At the r2SCAN level, V6CN2 (P42/mnm) shows a vanadium 3d occupation number per atom of 3.8, an occupied V 3d band center relative to the Fermi level of -2.36 eV, a carbon 2p occupation number per atom of 3.4, an occupied C 2p band center relative to the Fermi level of -4.72 eV, a nitrogen 2p occupation number per atom of 4.1 and an occupied N 2p band center relative to the Fermi level of -6.48 eV.
According to r2SCAN, LaFeRhSi2 (I-4m2) has a lanthanum 5d occupation number per atom of 2.3, an occupied La 5d band center relative to the Fermi level of -2.85 eV, a lanthanum 4f occupation number per atom of 0.2, an occupied La 4f band center relative to the Fermi level of -2.18 eV, an iron 3d occupation number per atom of 6.9 and an occupied Fe 3d band center relative to the Fermi level of -2.10 eV.
At the r2SCAN level, LaPd2SnSb (P4/nmm) shows an antimony 5p occupation number per atom of 3.3 and an occupied Sb 5p band center relative to the Fermi level of -3.64 eV.
At the r2SCAN+rVV10 level, PdPtSe4 (P2/m) shows a palladium 4d occupation number per atom of 8.8, an occupied Pd 4d band center relative to the Fermi level of -4.10 eV, a platinum 5d occupation number per atom of 8.4, an occupied Pt 5d band center relative to the Fermi level of -4.39 eV, a selenium 4p occupation number per atom of 4.3 and an occupied Se 4p band center relative to the Fermi level of -3.81 eV.
According to r2SCAN, Ni3ZnSi2 (P6/mmm) has a nickel 3d occupation number per atom of 8.9, an occupied Ni 3d band center relative to the Fermi level of -2.56 eV, a zinc 3d occupation number per atom of 10, an occupied Zn 3d band center relative to the Fermi level of -7.10 eV, a silicon 3p occupation number per atom of 3.0 and an occupied Si 3p band center relative to the Fermi level of -4.41 eV.
At the r2SCAN level, RhAu3Zn7 (Cmcm) shows a rhodium 4d occupation number per atom of 8.8, an occupied Rh 4d band center relative to the Fermi level of -2.35 eV, a gold 5d occupation number per atom of 9.8, an occupied Au 5d band center relative to the Fermi level of -5.21 eV, a zinc 3d occupation number per atom of 10 and an occupied Zn 3d band center relative to the Fermi level of -7.65 eV.
At the r2SCAN level, KAg(SO4)2 (P-1) shows a potassium 3p occupation number per atom of 6.0, an occupied K 3p band center relative to the valence band maximum of -10.69 eV, a silver 4d occupation number per atom of 9.2, an occupied Ag 4d band center relative to the valence band maximum of -3.44 eV, a sulfur 3p occupation number per atom of 1.2 and an occupied S 3p band center relative to the valence band maximum of -5.92 eV.
According to r2SCAN+rVV10, Au3SnBi2 (Cmcm) has a bismuth 6s occupation number per atom of 1.9, an occupied Bi 6s band center relative to the Fermi level of -11.07 eV, a bismuth 6p occupation number per atom of 3.2 and an occupied Bi 6p band center relative to the Fermi level of -3.34 eV.
At the r2SCAN level, Ac2Pa2O7 (Fd-3m) shows an actinium 6d occupation number per atom of 1.0, an occupied Ac 6d band center relative to the valence band maximum of -5.76 eV, an actinium 5f occupation number per atom of 0.4, an occupied Ac 5f band center relative to the valence band maximum of -4.98 eV, a protactinium 6d occupation number per atom of 1.6 and an occupied Pa 6d band center relative to the valence band maximum of -5.74 eV.
At the r2SCAN+U level, Tl2BaFe3F12 (C2/m) shows a thallium 6s occupation number per atom of 1.9, an occupied Tl 6s band center relative to the valence band maximum of -3.83 eV, a thallium 6p occupation number per atom of 0.4, an occupied Tl 6p band center relative to the valence band maximum of -4.83 eV, a barium 5p occupation number per atom of 5.9 and an occupied Ba 5p band center relative to the valence band maximum of -12.01 eV.
At the r2SCAN+rVV10 level, Sr8Bi5As (I-4) shows an arsenic 4p occupation number per atom of 4.9 and an occupied As 4p band center relative to the Fermi level of -1.07 eV.
According to r2SCAN, MgIn6Bi (C2/m) has a bismuth 6p occupation number per atom of 3.3 and an occupied Bi 6p band center relative to the Fermi level of -2.49 eV.